Computed values

CaScIrO₆ (space group P3̄1c) by r2SCAN meta-GGA -> distance between the nearest iridium and oxygen atoms 1.90 Å, distance between the nearest scandium and oxygen atoms 2.09 Å, distance between the nearest calcium and oxygen atoms 2.36 Å
In0.375Ga0.625P/GaAs0.75P0.25 on GaAs(001) by HSE06+SOC -> conduction band discontinuity ΔE_c (positive if higher in GaAs₀.₇₅P₀.₂₅) -0.0880 eV, valence band discontinuity ΔE_v (positive if higher in In₀.₃₇₅Ga₀.₆₂₅P) -0.357 eV, theoretical bandgap of In₀.₃₇₅Ga₀.₆₂₅P 1.95 eV, theoretical bandgap of GaAs₀.₇₅P₀.₂₅ 1.51 eV
Ga₃Se₂S (space group P3m1), at 2 GPa by r2SCAN+D3(BJ) -> average volume per atom 22.2 Å³/atom
RbGaF₃ (space group P1̄) by r2SCAN meta-GGA -> static k value 5.7
wurtzite ZnTe (space group P6₃mc) by r2SCAN+SOC -> undoped a-axis Seebeck coefficient at 900 K -557 μV K⁻¹, intrinsic c-axis thermopower at 900 K -521 μV K⁻¹
NaCuMgSnSe₄ (space group I4̄) by DFT (PBEsol) -> hole effective mass (harmonic mean over directions) 0.253 m0, G_Hill 11.13 GPa, aggregate Young's modulus Y (VRH) 30.81 GPa, c11 51.84 GPa, c12 40.55 GPa
KCu₂NbS₄ (space group Ama2) by r2SCAN shifted to the HSE06 gap -> real part of the refractive index for E ∥ a at 589 nm 2.49, real part of the refractive index for E ∥ b at 589 nm 2.50, refractive index along the c axis at 589 nm 2.65
ordered CuAlTe₀.₅Se₁.₅ (space group C2) by r2SCAN+rVV10 -> formation enthalpy -0.64 eV/atom
T′-La2PdO4 (space group I4/mmm) by r2SCAN meta-GGA -> bulk modulus of elasticity 134 GPa
Zr₂Nb₂CN (space group P3m1), on the lattice of Ta2Nb2CN by optB86b-vdW -> D(E) averaged from about 0.2 eV below to about 0.2 eV above E_F 0.599 states/eV per atom
CuAu₆Ga (space group I4/mmm) by r2SCAN meta-GGA (remark: metallic, and in good metals electrons carry most of the heat) -> ratio of bulk to shear moduli (K/G) 6.83, P-wave velocity V_P 3.26 km/s, S-wave velocity V_S 1.14 km/s, average speed of sound 1.30 km/s, Debye temperature (Θ_D) 152 K, minimum lattice contribution to the thermal conductivity 0.48 W m-1 K-1
Hg2Mn2S3Te (space group Pm) by r2SCAN meta-GGA -> formation enthalpy -0.47 eV/atom